DFT results

Task: estimate the r2SCAN result for Zr6Ti4Al3Sb3 [P-62m].
Answer: net magnetic moment 0.00 μB per formula unit

Q: What does r2SCAN give for cubic AlHfNiRu [F$\bar{4}$3m, No. 216]?
A: The magnetic moment is 0.5 μB/formula unit.

Task: estimate the HSE06 result for orthorhombic Be$_{2}$Cl$_{6}$Mg [Pbcn, No. 60].
Answer: total magnetic moment per formula unit 0.00 μB

Q: What does r2SCAN give for HfRuGe [P-62m]?
A: The magnetic moment is 0.00 μB/formula unit.

Q: What does r²SCAN+U give for orthorhombic Nb$_{2}$O$_{4}$V [Pnnm, No. 58]?
A: The magnetic moment per formula unit is 0.00 μB.

Task: estimate the r2SCAN result for monoclinic CuLu$_{2}$O$_{6}$Ru [P2$_{1}$/c, No. 14].
Answer: magnetic moment per formula unit 0.00 μB

Task: estimate the r²SCAN+rVV10 result for hexagonal CsHf$_{8}$Sb$_{4}$Te$_{8}$ [P$\bar{6}$m2, No. 187].
Answer: total magnetic moment per formula unit 0.00 μB

Task: estimate the LDA result for hexagonal Fe$_{6}$Ge$_{6}$Mn [P6/mmm, No. 191].
Answer: total magnetic moment 11.51 μB per formula unit

Task: estimate the r2SCAN result for pentlandite-type Co$_{8}$PdS$_{8}$ (remark: the magnetic order is undecided).
Answer: total spin moment 0.00 μB per formula unit

Task: estimate the r²SCAN+U result for Mn2F5 [C2/m].
Answer: total magnetic moment per formula unit 0.00 μB

Q: What does r²SCAN+U+rVV10 give for triclinic BrCl$_{5}$CrMn$_{2}$ [P1, No. 1] (remark: the magnetic order is undecided)?
A: The net moment is 0.00 μB/formula unit.

Task: estimate the r2SCAN result for tetragonal Lu$_{2}$Si$_{4}$Ta$_{2}$Ti [P4$_{1}$2$_{1}$2, No. 92].
Answer: total magnetic moment per formula unit 0.00 μB

Task: estimate the r²SCAN+rVV10 result for MgSbTe [R3m].
Answer: total spin moment 0.00 μB/formula unit

Q: What does r2SCAN give for SrSc2Hf2N5 [C2/m]?
A: The total spin moment is 0.00 μB per formula unit.

Q: What does r2SCAN give for YCoN [P42/mmc]?
A: The total spin moment per formula unit is 1.11 μB.

Task: estimate the r2SCAN result for monoclinic Co$_{2}$O$_{5}$Sr$_{2}$ [Cc, No. 9].
Answer: net moment 0.00 μB/formula unit

Task: estimate the r2SCAN result for orthorhombic BaO$_{9}$Ti$_{4}$ [Pmmn, No. 59].
Answer: net magnetic moment 0.00 μB per formula unit

Task: estimate the revPBE result for pyrochlore Cd$_{2}$O$_{7}$Re$_{2}$.
Answer: total magnetic moment per formula unit 0.00 μB

Task: estimate the r²SCAN+rVV10 result for tetragonal CdCu$_{2}$O$_{4}$Sn [P4mm, No. 99] (remark: doubtful; another spin order may be lower).
Answer: net moment per formula unit 0.55 μB

Task: estimate the r²SCAN+U result for orthorhombic O$_{6}$V$_{2}$Zr [Pbcn, No. 60].
Answer: net moment per formula unit 2.00 μB

Task: estimate the r²SCAN+rVV10 result for tetragonal Ga$_{2}$TiZn [P4/mmm, No. 123].
Answer: magnetic moment per formula unit 0.00 μB

Task: estimate the r2SCAN result for rhombohedral F$_{6}$FeMgRb$_{2}$ [R$\bar{3}$m, No. 166] (remark: another spin order may be lower).
Answer: net moment per formula unit 4.0 μB

Task: estimate the PBEsol+SOC result for tetragonal Ga$_{2}$Mn$_{4}$TaV [I4/mmm, No. 139] (remark: doubtful: the result may owe much to the strain of another method's geometry; another spin order may be lower).
Answer: net magnetic moment 4.7 μB per formula unit

Q: What does r²SCAN0 give for cubic F$_{6}$K$_{2}$ScTl [F$\bar{4}$3m, No. 216]?
A: The total magnetic moment per formula unit is 0.00 μB.